Calculated properties

| Compound | Symmetry | Theory | Remark | Result |
|---|---|---|---|---|
| YIn3Te6 | P21/m | r²SCAN+rVV10 | - | energy above hull 80 meV/atom; cohesive energy 3.39 eV/atom; density 6.43 g/cm³; formation energy with spin-orbit coupling -0.653 eV/atom |
| LaSF | R-3m | LAK | doubtful: it includes the strain energy of another functional's geometry | energy of formation -3.49 eV/atom |
| triclinic MgV2P2O10H2 | P-1, triclinic | r²SCAN+U | - | hole mass (at 2° from [111]) 10 m_e |
| monoclinic PtHfS4 | C2/m, monoclinic | r²SCAN+D3(BJ) | - | hole mass (harmonic mean over directions) 0.714 m_e |